At the DFT-r2SCAN level, half-Heusler AsHfIr shows an energy above hull of 0.0 meV/atom, a cohesive energy of 6.45 eV/atom, a states at Fermi level of 0.005 per eV per atom, an unenhanced Sommerfeld coefficient of 0.036 mJ/(mol K²), a density of 13.05 g/cm³ and a formation energy with spin-orbit coupling of -0.995 eV/atom.